Calculations on BaSr2GaS4Cl in #140 with DD-r2SCANH with spin-orbit coupling yield a calculated band gap of 4.89 eV. With r2SCAN meta-GGA, we obtain for the barium niobium molybdenum oxide Ba2NbMoO6 in #225 a density of 6.76 g/cm³.